Computed values

compound, symmetry, method, remark, excess enthalpy over a mechanical mixture of Fm3̄m LiCl and Fm3̄m LiF [meV per atom]
Li₄Cl₃F, "Pm3̄m, no. 221", DFT (PBEsol), doubtful: the cell and its end members may not have kept one structure, 110.6